Simulation summary

MoCu4 [I4/mmm, #139] was studied in r2SCAN, where its mean Bader charge (Mo) equals 0.30 e and its mean Bader charge (Cu) equals -0.08 e.
Within r2SCAN, LiLu(CN2)2 [Pbcn, #60] is found to have a mean Bader charge (Li) of 0.92 e, a mean Bader charge (Lu) of 2.19 e, a mean Bader charge (C) of 1.79 e and a mean Bader charge (N) of -1.67 e.
LiMnH4P4O14 [P-1, #2] was studied in r2SCAN+U+rVV10, where its mean Bader charge (Li) equals 0.93 e, its mean Bader charge (Mn) equals 1.98 e, its mean Bader charge (H) equals 0.68 e, its mean Bader charge (P) equals 3.89 e and its mean Bader charge (O) equals -1.51 e.
Within r2SCAN+rVV10, K3Y2AcSe6 [C2/m] is found to have a mean Bader charge (K) of 0.80 e, a mean Bader charge (Y) of 1.98 e, a mean Bader charge (Ac) of 1.99 e and a mean Bader charge (Se) of -1.39 e.
BaScGa [P4/nmm, #129] was studied in r2SCAN, where its mean Bader charge (Ba) equals 1.05 e, its mean Bader charge (Sc) equals 1.38 e and its mean Bader charge (Ga) equals -2.43 e.
Within r2SCAN+U+rVV10, CsMnAcBr6 [P-31c, #163] is found to have a mean Bader charge (Cs) of 0.87 e, a mean Bader charge (Mn) of 1.37 e, a mean Bader charge (Ac) of 2.18 e and a mean Bader charge (Br) of -0.74 e.
Fe3PdSb8 [P2/m, #10] was studied in r2SCAN, where its mean Bader charge (Fe) equals 0.05 e, its mean Bader charge (Pd) equals -0.48 e and its mean Bader charge (Sb) equals 0.04 e.
Within r2SCAN+rVV10, SnGe2TeSe2 [Cmc21, #36] is found to have a mean Bader charge (Sn) of 0.76 e, a mean Bader charge (Ge) of 0.64 e, a mean Bader charge (Te) of -0.58 e and a mean Bader charge (Se) of -0.72 e.
Ca6PdZn5 [Cmmm, #65] was studied in r2SCAN, where its mean Bader charge (Ca) equals 1.30 e, its mean Bader charge (Pd) equals -1.70 e and its mean Bader charge (Zn) equals -1.21 e.
Within r2SCAN+rVV10, TiS2 (titanium disulfide) [P63/mmc, #194] is found to have a mean Bader charge (Ti) of 1.86 e and a mean Bader charge (S) of -0.93 e.
Zr4NS [I41md] was studied in r2SCAN, where its mean Bader charge (Zr) equals 1.00 e, its mean Bader charge (N) equals -2.02 e and its mean Bader charge (S) equals -1.97 e.
Ba2SrSbN [P4/mmm, #123] was studied in r2SCAN+rVV10, where its mean Bader charge (Ba) equals 1.25 e, its mean Bader charge (Sr) equals 1.39 e, its mean Bader charge (Sb) equals -1.95 e and its mean Bader charge (N) equals -1.93 e.
Within r2SCAN, CaPtP [I41md, #109] is found to have a mean Bader charge (Ca) of 1.46 e, a mean Bader charge (Pt) of -0.90 e and a mean Bader charge (P) of -0.55 e.
Within r2SCAN, TaVIrPt [Pmmm, #47] is found to have a mean Bader charge (Ta) of 1.38 e, a mean Bader charge (V) of 1.10 e, a mean Bader charge (Ir) of -1.19 e and a mean Bader charge (Pt) of -1.29 e.
K2HfTiO5 [Cmc21, #36] was studied in r2SCAN, where its mean Bader charge (K) equals 0.84 e, its mean Bader charge (Hf) equals 2.66 e, its mean Bader charge (Ti) equals 2.25 e and its mean Bader charge (O) equals -1.32 e.
Rb2Cu2Si8O19 [P21/m, #11] was studied in r2SCAN+U, where its mean Bader charge (Rb) equals 0.91 e, its mean Bader charge (Cu) equals 1.25 e, its mean Bader charge (Si) equals 3.34 e and its mean Bader charge (O) equals -1.63 e.
Within r2SCAN+rVV10, CsInGa2Cl8 [P-3, #147] is found to have a mean Bader charge (Cs) of 0.89 e, a mean Bader charge (In) of 0.84 e, a mean Bader charge (Ga) of 1.64 e and a mean Bader charge (Cl) of -0.63 e.
Pt2ZnAl2 [P4/mbm, #127] was studied in r2SCAN, where its mean Bader charge (Pt) equals -2.33 e, its mean Bader charge (Zn) equals 0.41 e and its mean Bader charge (Al) equals 2.12 e.
K3Fe5(PO4)6 [C2/c, #15] was studied in r2SCAN+U, where its mean Bader charge (K) equals 0.90 e, its mean Bader charge (Fe) equals 2.03 e, its mean Bader charge (P) equals 3.88 e and its mean Bader charge (O) equals -1.51 e.
RbInTiF6 [Cm, #8] was studied in r2SCAN+U, where its mean Bader charge (Rb) equals 0.92 e, its mean Bader charge (In) equals 0.96 e, its mean Bader charge (Ti) equals 2.57 e and its mean Bader charge (F) equals -0.74 e.
CrPt12Ga3 [P4/mmm, #123] was studied in r2SCAN, where its mean Bader charge (Cr) equals 1.21 e, its mean Bader charge (Pt) equals -0.35 e and its mean Bader charge (Ga) equals 0.99 e.
Ti6C5F [C2/m, #12] was studied in r2SCAN, where its mean Bader charge (Ti) equals 1.76 e, its mean Bader charge (C) equals -1.93 e and its mean Bader charge (F) equals -0.89 e.
CePrGeBr2 [P3m1, #156] was studied in r2SCAN+rVV10, where its mean Bader charge (Ce) equals 1.65 e, its mean Bader charge (Pr) equals 1.70 e, its mean Bader charge (Ge) equals -1.87 e and its mean Bader charge (Br) equals -0.74 e.
Within r2SCAN, CuAu3GaAl [P21/m, #11] is found to have a mean Bader charge (Cu) of -0.01 e, a mean Bader charge (Au) of -0.84 e, a mean Bader charge (Ga) of 0.55 e and a mean Bader charge (Al) of 1.96 e.